Computed values

Compound  Space group  Theory  Magnetic ordering temperature in the mean-field approximation [K]
tetragonal V2FeAl  I4/mmm  DFT (r2SCAN)  1010